Ca1 H6 Ir1 Li1 [F-43m]
functional: HSE06 hybrid DFT
Poisson's ratio νH in the Hill approximation: 0.275
polycrystalline longitudinal sound velocity: 4.195 km s⁻¹
vt (polycrystal): 2.337 km s⁻¹
ΘD (elastic): 365.2 K

La1 Zr3 [Pmm2]
functional: DFT (PBEsol)
Poisson's ratio νH in the Hill approximation: 0.328
polycrystalline longitudinal sound velocity: 3.672 km s⁻¹
vt (polycrystal): 1.859 km s⁻¹
ΘD (elastic): 213.4 K

Al6 Ba4 O12 Se1 [I-43m]
functional: r2SCAN meta-GGA
Poisson's ratio νH in the Hill approximation: 0.301
polycrystalline longitudinal sound velocity: 6.185 km s⁻¹
vt (polycrystal): 3.297 km s⁻¹
ΘD (elastic): 411.7 K

Y3AlO [Pm-3m]
functional: BEEF-vdW
Poisson's ratio νH in the Hill approximation: 0.252
polycrystalline longitudinal sound velocity: 5.612 km s⁻¹
vt (polycrystal): 3.232 km s⁻¹
ΘD (elastic): 385.7 K